Calculations on MnBC5O5Cl2 (Fdd2) with r2SCAN+U+rVV10 yield a mean Bader effective charge QB of Mn of 0.96 e, a mean Bader effective charge QB of B of 1.27 e, a mean Bader effective charge QB of C of 1.03 e, a mean Bader effective charge QB of O of -1.18 e and a mean Bader effective charge QB of Cl of -0.72 e.

With DFT-PBEsol, we obtain for orthorhombic LaYO3 (Pnma) a net magnetic moment μ of 0.00 μ_B/atom.

Calculations on PuAc3K4Te8 (R-3m) with r2SCAN+rVV10 yield a magnetisation μ0M of 0.092 T.

With r2SCAN with spin–orbit coupling, we obtain for Pt4CoFe5 (Pmmm) a magnetocrystalline anisotropy K of 4.52 MJ/m³, an E_MCA of 0.63 meV per magnetic atom, an anisotropy field of 6.8 T, a magnetic hardness parameter κ of 1.44, a theoretical limit of the magnetic energy product (BH)_max of 547 kJ/m³ and a spin magnetization of 1.66 T.

With r2SCAN+rVV10, we obtain for CuBaS3 (P21) (remark: metallic, and in good metals electrons carry most of the heat) a K/G of 3.07, a vl of 4.06 km/s, a transverse elastic wave velocity vt of 1.94 km/s, a vm of 2.18 km/s, a TD of 225 K and a minimum lattice thermal conductivity of 0.53 W m-1 K-1.

With r2SCAN+rVV10, we obtain for UPb2Rb3Se6 (C2/m) a net magnetic moment μ of 0.00 μ_B/atom.

Calculations on AgAu2In2 (Pmmn) with DFT (r2SCAN) yield a ⟨V_Bader⟩(Ag) of 19.1 Å^3, a ⟨V_Bader⟩(Au) of 23.1 Å^3 and a ⟨V_Bader⟩(In) of 20.1 Å^3.

With DFT (r2SCAN), we obtain for Sn2LiCl5 (P1) (remark: doubtful) a harmonic average of the effective mass of holes over crystal directions of 1.064 m₀.

With HSE06 with spin–orbit coupling, we obtain for InZnAsSe (R3m) an a-axis Seebeck coefficient αa (undoped, T = 600 K) of -370 uV/K, an a-axis Seebeck coefficient αa (undoped, T = 900 K) of -264 uV/K, an undoped thermopower at 600 K with ∇T along c of -772 uV/K and an undoped thermopower at 900 K with ∇T along c of -539 uV/K.

With DFT (r2SCAN), we obtain for Al2Y3La (Pmc21) a ⟨V_Bader⟩(La) of 27.9 Å^3, a ⟨V_Bader⟩(Y) of 20.6 Å^3 and a ⟨V_Bader⟩(Al) of 38.3 Å^3.

Calculations on Bi3PS2 (C2/c) with r2SCAN+rVV10, from the optical spectrum yield a plasma frequency of the Drude term of 5.08 eV.

Calculations on CrGaFeO4 (P4122) with r2SCAN+U yield a shear elastic modulus of 82 GPa and an E of 217 GPa.

With r2SCAN+rVV10, we obtain for SnHgCu2Te3S (Cm) (T = 300 K) a cubic anharmonicity of the forces at classical thermal amplitudes as a percentage of the harmonic term of 24, a percentage contribution of four-phonon processes to the scattering of heat-carrying phonons of 24 and a 100 × κC/(κP + κC) of 4.

Calculations on AgCuCrF6 (C2/c) with r2SCAN+U yield a net magnetic moment μ of 0.00 μ_B/atom.

Calculations on Cu2BiO4 (I41/a) with r2SCAN+U yield a net magnetic moment μ of 0.00 μ_B/atom.

Calculations on FeSrP (P4/nmm) with r2SCAN+rVV10 yield a shear elastic modulus of 27.5 GPa, an E of 66.8 GPa, a Poisson ratio (ν) of 0.22, a mass per unit volume of 4.27 g/cm3, a bulk modulus −V(∂P/∂V) of 36.7 GPa and a universal elastic anisotropy (AU) of 1.6.

Calculations on Ba3W2O9 (R-3m) with DFT (LDA) yield a formation enthalpy of -3.16 eV per atom.

Calculations on CuCoBaP2 (I-4m2) with SevenNet-l3i5 (machine-learned potential) yield a formation enthalpy of -0.68 eV per atom.

Calculations on SmNd2Cs3S6 (C2/m) with r2SCAN+rVV10 yield a b-axis hole effective mass of 0.77 m₀, a m*h,a of 0.78 m₀ and a hole effective mass perpendicular to the ab plane of 4.1 m₀.

With hybrid DFT (HSE06), we obtain for Ru2OF5 (P3121) a calculated smallest valence-to-conduction band separation at the same k-point of 1.76 eV.

With hybrid DFT (HSE06), we obtain for CoCuLiF6 (P42nm) a calculated smallest valence-to-conduction band separation at the same k-point of 2.92 eV.

With DFT-PBEsol, we obtain for In2Sc2YN5 (Imm2) a B0 of 187 GPa.

Calculations on SnAu2Sb (R-3m) (biaxial ε∥ = -0.75%, (11-20) plane) with rMS-RPBEl yield an electronic DOS in a window of about ±0.2 eV centered on the Fermi energy of 0.452 states/eV per atom and a ⟨vF⟩ of 10.25 10⁵ m/s.

With DFT (r2SCAN), we obtain for rock-salt lithium bromide a mass per unit volume of 3.50 g/cm3, a signed distance to the hull of all other phases (positive above) of 7 meV atom⁻¹ and a cohesive energy per atom of 3.19 eV per atom. Measurements on it find a density of 3.47 g/cm³ (given as specific gravity) and a cohesive energy of 3.23 eV per atom (NaCl type).